Computed values

1. HgSe (P6₃/m, No. 176): r2SCAN+rVV10 formation energy -0.13 eV atom⁻¹ [experiment: HgSe (α, F-43m): formation enthalpy -57.011 kJ/mol, or -0.29544 eV/atom (298 K)]